| Formula | Symmetry | Case | Theory | Remark | Result |
|---|---|---|---|---|---|
| hexagonal Eu-Mg compound EuMg$_2$ | P6$_3$/mmc | - | r2SCAN | - | bare intraband plasma frequency ħω_p 2.40 eV; ħω of the lowest plasmon 10.13 eV; localized surface plasmon resonance quality factor −ε$_1$/ε$_2$ at 633 nm 1.2; solar absorptance of an opaque sample 30 %; daylight transmission at 10 nm thickness 41 %; average interband contribution to Im(ε) in the 800–2500 nm range 47 |
| rhombohedral GeP$_2$S$_6$ | R3 | - | HSE06 | - | calculated smallest direct band-gap energy E$_g$,dir 1.98 eV; calculated band gap with SOC 1.79 eV |
| YF3 | P-3c1 | F vacancy, site 12g at 0.07 0.37 0.92 | r2SCAN with HSE06 band edges | further charges may be stable | full width at half maximum of the emission band at room temperature for hole capture at charge 0 0.86 eV |
| cubic W-Mo compound WMo | Fd$\bar{3}$m | (111) surface plane, top layer Mo, then W | r2SCAN | - | surface energy σ 3.42 J m-2 |
| monoclinic Ac$_2$HO$_6$Ru | P2$_1$/c | - | r2SCAN | - | energy above the ground-state hull 39 meV atom⁻¹; cohesive energy (E$_{coh}$) 5.70 eV per atom; D$_{calc}$ 7.62 g/cm³; formation energy per atom including spin-orbit coupling -2.426 eV per atom |
| Rb5Ba3WSb3O16 | P1 | - | HSE06 | - | calculated energy band gap 4.71 eV |
| hexagonal calcium arsenide CaAs | P$\bar{6}$2m | S atom occupying an As lattice site, 4h site at (1/3, 2/3, 0.22), under growth conditions most favorable to the defect | r2SCAN+rVV10 with HSE06 band edges | - | E$_f$(q = -1, E$_F$ = E$_{VBM}$) 0.91 eV |
| monoclinic HKMnO$_{10}$P$_3$ | C2/c | - | r2SCAN+U | - | D$_{calc}$ 2.66 g/cm³ |